Formula  Symmetry  Case  Method  Result
cubic MgNiH₃  Pm-3m, no. 221  start: r²SCAN  G0W0 from r2SCAN  lifetime of electrons at 2 eV by G0W0 13.2 fs; inelastic mean free path of electrons at 2 eV by G0W0 9.0 nm; lifetime of holes at 2 eV by G0W0 5.0 fs; inelastic mean free path of holes at 2 eV by G0W0 2.1 nm; inelastic mean free path of electrons at 5 eV by G0W0 2.6 nm
Ta5CN4  Amm2  start: r²SCAN  G0W0 from r2SCAN  lifetime of electrons at 2 eV by G0W0 11.5 fs; inelastic mean free path of electrons at 2 eV by G0W0 6.3 nm; lifetime of holes at 2 eV by G0W0 3.4 fs; inelastic mean free path of holes at 2 eV by G0W0 1.2 nm; inelastic mean free path of electrons at 5 eV by G0W0 1.1 nm
rhombohedral Li₅ZnTl  R3m, no. 160  -  G0W0 from r2SCAN  lifetime of electrons at 2 eV by G0W0 3.9 fs; inelastic mean free path of electrons at 2 eV by G0W0 3.6 nm; inelastic mean free path of electrons at 5 eV by G0W0 1.23 nm; lifetime of holes at 2 eV by G0W0 1.9 fs; inelastic mean free path of holes at 2 eV by G0W0 0.9 nm
BaPt2  Fd-3m  -  G0W0 from r2SCAN  lifetime of electrons at 2 eV by G0W0 7.4 fs; inelastic mean free path of electrons at 2 eV by G0W0 3.0 nm; inelastic mean free path of electrons at 5 eV by G0W0 1.33 nm; lifetime of holes at 2 eV by G0W0 10.0 fs; inelastic mean free path of holes at 2 eV by G0W0 2.0 nm
cubic CaCu₄In  F-43m, no. 216  -  G0W0 from r2SCAN  lifetime of electrons at 2 eV by G0W0 19.0 fs; inelastic mean free path of electrons at 2 eV by G0W0 8.9 nm; inelastic mean free path of electrons at 5 eV by G0W0 1.93 nm; lifetime of holes at 2 eV by G0W0 10.7 fs; inelastic mean free path of holes at 2 eV by G0W0 1.3 nm
orthorhombic Cr₅Si  Cmmm, no. 65  -  G0W0 from r2SCAN  lifetime of electrons at 2 eV by G0W0 3.6 fs; inelastic mean free path of electrons at 2 eV by G0W0 0.54 nm; inelastic mean free path of electrons at 5 eV by G0W0 0.7 nm; lifetime of holes at 2 eV by G0W0 8.3 fs; inelastic mean free path of holes at 2 eV by G0W0 1.3 nm
monoclinic NbSe₃ (niobium triselenide)  P2₁/m, no. 11  -  G0W0 from r2SCAN  lifetime of electrons at 2 eV by G0W0 5.2 fs; inelastic mean free path of electrons at 2 eV by G0W0 0.8 nm; lifetime of holes at 2 eV by G0W0 9.3 fs; inelastic mean free path of holes at 2 eV by G0W0 2.2 nm
orthorhombic La₃Bi₂Se  Immm, no. 71  start: r²SCAN  G0W0 from r2SCAN  lifetime of electrons at 2 eV by G0W0 4.3 fs; inelastic mean free path of electrons at 2 eV by G0W0 0.3 nm; lifetime of holes at 2 eV by G0W0 8.4 fs; inelastic mean free path of holes at 2 eV by G0W0 2.31 nm; inelastic mean free path of electrons at 5 eV by G0W0 0.5 nm
Ni2Zn3Ge  Fd-3m  -  G0W0 from r2SCAN  lifetime of electrons at 2 eV by G0W0 12.6 fs; inelastic mean free path of electrons at 2 eV by G0W0 9.1 nm; inelastic mean free path of electrons at 5 eV by G0W0 2.5 nm; lifetime of holes at 2 eV by G0W0 7.5 fs; inelastic mean free path of holes at 2 eV by G0W0 0.6 nm
trigonal Cu₂Te (cuprous telluride)  P-3m1, no. 164  -  G0W0 from r2SCAN  lifetime of electrons at 2 eV by G0W0 9.1 fs; inelastic mean free path of electrons at 2 eV by G0W0 10.8 nm; inelastic mean free path of electrons at 5 eV by G0W0 2.7 nm; lifetime of holes at 2 eV by G0W0 8.5 fs; inelastic mean free path of holes at 2 eV by G0W0 2.1 nm
hexagonal InHf₄N₃  P6₃/mmc, no. 194  -  G0W0 from r2SCAN  lifetime of electrons at 2 eV by G0W0 8.9 fs; inelastic mean free path of electrons at 2 eV by G0W0 4.7 nm; inelastic mean free path of electrons at 5 eV by G0W0 0.7 nm; lifetime of holes at 2 eV by G0W0 8.7 fs; inelastic mean free path of holes at 2 eV by G0W0 4.0 nm